Computed values

Li3AuCl4 in No. 160 was studied in DFT (r2SCAN), where its unit cell volume (hexagonal axes) equals 511.3 Å³ and its number of atoms in the cell equals 24.

Within MACE-MPA-0 (machine-learned potential), ordered CdS0.875Se0.125 in No. 156 is found to have a cell volume V (16 atoms) of 428.3 Å³ and a volume per atom of 26.77 Å³.